First-principles data

At the BEEF-vdW level, YCoSi (space group P4/nmm) (remark: doubtful: it includes the strain energy of another functional's geometry) shows a formation energy of -0.72 eV/atom. At the DFT-r2SCAN level, WTe3O12 (space group P2, No. 3) shows an energy above the convex hull of 73 meV atom⁻¹, a cohesive energy per atom of 4.26 eV/atom, a density ρ of 5.94 g cm⁻³ and a formation energy with SOC of -1.187 eV/atom. At the DFT-r2SCAN level, fcc aluminium shows a DOS at the Fermi level of 0.37 per eV per atom. At the HSE06 + spin-orbit coupling level, p-type carriers in Ge2Ta2O7 (space group Cmc21, No. 36) shows a thermopower at 300 K for a doping level of 1e+18 cm⁻³ of 595 μV K⁻¹, a thermopower at 300 K for a doping level of 1e+19 cm⁻³ of 397 μV K⁻¹, a thermopower at 300 K for a doping level of 1e+20 cm⁻³ of 200 μV K⁻¹ and a thermopower at 300 K for a doping level of 1e+21 cm⁻³ of 60 μV K⁻¹. According to MACE-MPA-0 (machine-learned potential), Ti2Au2C (space group R-3m, No. 166) has an elastic stiffness constant C44 of 38.25 GPa, a Poisson's ratio (Voigt–Reuss–Hill average) of 0.348, a polycrystalline longitudinal sound velocity of 3.973 km/s, an aggregate shear-wave velocity V_S of 1.919 km/s and a Debye temperature from elastic constants of 260.4 K. At the DFT-r2SCAN level, La6AgGa5 (space group Immm, No. 71) shows a real dielectric function ε_1(633 nm) of -4.7 and an imaginary relative permittivity (2nk) at 633 nm of 23. At the r2SCAN+rVV10 level, Rb2CeAg2Se4 (space group C2/m, No. 12) shows a K_0 of 35 GPa. At the TASK level, Al2PAs (space group I-42d, No. 122) (remark: doubtful) shows an electron effective mass of 0.31 m_e.